First-principles data

Formula & Symmetry & Functional & Unit-cell volume [Å³] & Number of formula units Z \\
\hline
Na$_{2}$Lu$_{2}$B$_{2}$TeO$_{10}$ & No. 14 & r2SCAN+rVV10 & 392.0 & 2 \\